Simulation summary

Formula, Symmetry, Theory, "Eg (r2SCAN, 300 K) [eV]", measured
wurtzite BP, P63mc, DFT (r2SCAN), 1.12, "BP (zinc blende, F-43m): band gap = 2.0 eV"